DFT (r2SCAN) run on BaCe2CoS5 (I4/mcm) finished: cell volume = 844.2 Å³, number of atoms in the cell = 36
hybrid DFT (HSE06) run on ZnEuSi (#194) finished: cell volume = 139.4 Å³, number of formula units Z = 2